## MoTeSe (R3m)
r2SCAN and r2SCAN+rVV10 results
ω_LO,max: 325 cm-1

## SrPo (Fm-3m)
r2SCAN and r2SCAN+rVV10 results
ω_LO,max: 144 cm-1

## VBO4 (I-4)
r²SCAN results
ω_LO,max: 1129 cm-1

## WO3 (P21/c, monoclinic)
r²SCAN results
ω_LO,max: 1039 cm-1

## TaS4 (C2/c, monoclinic)
r2SCAN and r2SCAN+rVV10 results
ω_LO,max: 525 cm-1